Calculated properties

Within r2SCAN with spin–orbit coupling, electrons in MgHg4Se5 (I-4m2) (remark: The undoped crystal's own electrons and holes change the coefficient by 10 μV/K or more up to 10¹⁸ per cm³ at 300 K, up to 10¹⁸ at 600 K and up to 10¹⁹ at 900 K, and the second set's often at heavier doping and lower temperature too. Those values hang on the gap, and on giving electrons and holes the same relaxation time. r2SCAN can close a real gap. HSE06 gives these bands a gap of 0.32 eV) is found to have a maximum power factor divided by relaxation time at 300 K of 0.54 ×10¹⁰ W/(m K² s), a maximum power factor divided by relaxation time at 600 K of 1.9 ×10¹⁰ W/(m K² s) and a maximum power factor divided by relaxation time at 900 K of 3.8 ×10¹⁰ W/(m K² s).

A boron-site vacancy in β-B₂O₃ (Cmc2₁) was studied in r2SCAN with HSE06 band edges, where its (2+/+) CTL above the VBM equals 0.89 eV, its (2+/+) CTL below the CBM equals 9.74 eV, its (+/0) CTL above the VBM equals 1.55 eV, its (+/0) CTL below the CBM equals 9.09 eV, its (0/-) CTL above the VBM equals 2.10 eV and its (0/-) CTL below the CBM equals 8.54 eV.

Within DFT (r2SCAN), CuZn₂InSe₄ (I4̄2m) is found to have an a-axis lattice thermal conductivity at 300 K (r2SCAN, phonon BTE) of 8.23 W/(m·K), a lattice contribution to the thermal conductivity along b at 300 K (Boltzmann transport, r2SCAN meta-GGA) of 8.23 W/(m·K), a c-axis lattice thermal conductivity at 300 K from the Boltzmann transport equation with r2SCAN of 8.28 W/(m·K), a phonon mean free path at 50% cumulative lattice thermal conductivity at 300 K (BTE, r2SCAN) of 120.8 nm, a κ_L (avg., isotopically pure, 300 K, r2SCAN-BTE) of 8.35 W/(m·K) and a four-phonon scattering fraction for heat-carrying modes at 300 K from the Boltzmann transport equation with r2SCAN of 14.6 %.

KHgCoCl₅ (C2/c) was studied in hybrid DFT (HSE06), where its calculated energy band gap equals 3.15 eV.

Sr2In2SeS4 (P-3m1) was studied in HSE06+D3, where its calculated energy band gap equals 0.96 eV.

Rb4O (Cmmm) was studied in optB86b-vdW, where its mass density equals 2.33 g/cm^3, its decomposition energy (negative if stable) equals 18 meV/atom and its density of states at the Fermi level equals 0.47 per eV per atom.

Within PBEsol with spin–orbit coupling, RuSn₂ (I4/mcm) is found to have an electron-phonon coupling strength of 0.60, a partial λ of the lowest three phonon branches relative to λ_tot of 50 %, a critical temperature for superconductivity of 1.8 K, a T_c (anisotropic) of 2.3 K, a Tc (McMillan) of 2.0 K and a superconducting transition temperature from the Allen–Dynes formula of 2.1 K.

Mg₃BiN (Pm3̄m) was studied in HSE06 with spin–orbit coupling, where its intrinsic Seebeck coefficient at 600 K equals -66 μV K⁻¹ and its intrinsic Seebeck coefficient at 900 K equals -84 μV K⁻¹.

Within r2SCAN+rVV10, C₄H₁₀O₆Zn (C2/c) is found to have a hole eff. mass (b direction) of 8.8 m0 and a m* of holes at 2° from the c-axis of 17 m0.

amorphous W₈₀La₂₀ alloy was studied in DFT (r2SCAN) (remark: a learned potential made the glass; the alloy has partly unmixed), where its isochoric specific heat capacity from harmonic phonons at 100 K equals 0.110 J/g·K, its isochoric specific heat capacity from harmonic phonons at 150 K equals 0.126 J/g·K, its isochoric specific heat capacity from harmonic phonons at 200 K equals 0.133 J/g·K, its isochoric specific heat capacity from harmonic phonons at 250 K equals 0.136 J/g·K, its isochoric specific heat capacity from harmonic phonons at 300 K equals 0.138 J/g·K and its isochoric specific heat capacity from harmonic phonons at 400 K equals 0.140 J/g·K.

Within r2SCAN+U, Ca2NiWO6 (P21/c) is found to have an electron effective mass of 3.40 m0.

Sc₅Ge₃ (P6₃/mcm) was studied in DFT (r2SCAN), where its reflectivity at 450 nm equals 46 %, its reflectivity at 550 nm equals 52 %, its reflectivity at 633 nm equals 51 % and its reflectivity at 650 nm equals 51 %.

Mg₂Al₂Se₅ (P3̄m1) (at a temperature of 300 K) was studied in r2SCAN+rVV10, where its median velocity of phonons carrying heat along the worst-conducting direction equals 1.3 km s⁻¹ and its median τ_ph (heat carriers, lowest-κ direction) equals 60 ps.

Ho₂RhGe₂ (C2/m) was studied in DFT (r2SCAN) (remark: metallic, and in good metals electrons carry most of the heat), where its bulk modulus divided by modulus of rigidity equals 1.85, its longitudinal sound velocity equals 4.38 km s⁻¹, its shear sound velocity equals 2.45 km s⁻¹, its average acoustic velocity equals 2.73 km s⁻¹, its Debye temperature (Θ_D) equals 298 K and its minimum phonon thermal conductivity equals 0.70 W/(m·K).

Within DFT (r2SCAN), FeCo₂B (Pnma) is found to have a magnetization M of 1.39 μB per atom.

NiCoGaO₄ (P4₁22) (at a temperature of 600 K) was studied in r2SCAN+U, where its median heat-carrier MFP equals 110 nm, its median phonon group velocity (heat-carrying modes) equals 4.0 km s⁻¹ and its τ_median of heat-conducting phonons equals 20 ps.

CsKNa2Cd4P4 (I4mm) was studied in DFT (r2SCAN), where its calculated energy band gap equals 0.65 eV.

LaAu11Zn (C2/m) was studied in DFT (r2SCAN), where its plasma energy ħω_p equals 4.49 eV, its Fermi-surface rms average of v_F equals 7.34 ×10⁵ m/s, its ρ·λ equals 19.0 ×10⁻¹⁶ Ω m², its minimum plasma energy ħω_p equals 3.65 eV, its largest principal plasma frequency equals 5.16 eV and its ρ_0λ along the best axis equals 15.2 ×10⁻¹⁶ Ω m².

Within DFT (r2SCAN), Zn₂Sc₂O₅ (R3m) is found to have a powder SHG coefficient of 2.69 pm/V, a max. d_SHG (all polarizations parallel) of 3.88 pm/V and a nonlinear optical Miller delta δ_M of 0.090 pm/V.

CdZn₃S₂Te₂ (R3m) was studied in DFT-PBEsol, where its ΔE_f equals -0.48 eV/atom.

Within hybrid DFT (HSE06), Mg₂Cd₃Se₅ (R3̄m) is found to have a calculated energy band gap of 1.15 eV.

Within r2SCAN+rVV10, Al₃AsSe₂S (Cm) is found to have a shear modulus of 28 GPa and a Young modulus of 70 GPa.

Within DFT (r2SCAN), HfNbCr (Imma) is found to have an absolute value of the spin moment μ_S at the Cr site (SOC included) of 2.40 μ_B.

PbGe₄S₂Se₃ (R3m) was studied in HSE03, where its calculated energy band gap equals 0.33 eV.

V₅WSi₂ (P4̄m2) was studied in DFT (r2SCAN), where its ε_2^inter(0.5 eV) equals 68, its ε_2^inter(0.75 eV) equals 54, its ε_2^inter(1 eV) equals 46, its ε_2^inter(1.25 eV) equals 45, its ε_2^inter(1.5 eV) equals 36 and its ε_2^inter(2 eV) equals 30.

Within r2SCAN+DMFT at 600 K with a fixed double counting, W₇Mo (Im3̄m) is found to have a magnetic-ion character at the poorer band edge in DMFT, set to 0 if gapless or if a wide band determines the gap of 0.00 %.

Within a photodiode's simulation (drift-diffusion, with HSE06's gap and AMSET on r2SCAN's bands), ScTeBr (Pmmn) is found to have a PD bandwidth of 1.95 GHz, a product of 3 dB bandwidth and QE of 1.95 GHz, a J_sat of 108.9 A/cm² and a quantum efficiency η at λ = 193 nm of 100 %.

Within HSE06 with spin–orbit coupling, p-type carriers in CaGaAlSe₄ (P4/nbm) is found to have a Seebeck coefficient (1e+18 cm⁻³ doping, 600 K) of 670 μV K⁻¹, a Seebeck coefficient (1e+19 cm⁻³ doping, 600 K) of 472 μV K⁻¹, a Seebeck coefficient (1e+20 cm⁻³ doping, 600 K) of 277 μV K⁻¹ and a Seebeck coefficient (1e+21 cm⁻³ doping, 600 K) of 102 μV K⁻¹.

Within DFT (r2SCAN), K₂PdF₄ (C2/m) is found to have a band gap pressure coefficient of 17.6 meV/GPa, a calculated volumetric deformation potential of the energy gap of -0.51 eV, a calculated change in the smallest direct energy gap per unit volumetric strain of -0.42 eV and an incompressibility K of 29.0 GPa.

BeAg₂SiS₄ (I4̄) was studied in DFT (r2SCAN), where its electron effective mass equals 0.26 m0.

SrFe₄Am₃O₁₂ (Pm) was studied in r2SCAN+U, where its magnetization M equals 0.85 μB per atom.

P-type carriers in Ba₂Bi₂O₂Se₃ (C2/m) was studied in HSE06 with spin–orbit coupling, where its Seebeck coefficient (1e+18 cm⁻³ doping, 300 K) equals 476 μV K⁻¹, its Seebeck coefficient (1e+19 cm⁻³ doping, 300 K) equals 286 μV K⁻¹, its Seebeck coefficient (1e+20 cm⁻³ doping, 300 K) equals 132 μV K⁻¹ and its Seebeck coefficient (1e+21 cm⁻³ doping, 300 K) equals 42 μV K⁻¹.